TbIr2B2 (space group Fddd) by PBEsol => conventional cell volume 575.3 Å³, number of formula units Z 8
Al4NP2As (space group Pmm2, No. 25) by PET-MAD-S 1.6 (machine-learned potential) => conventional cell volume (8 atoms) 143.7 Å³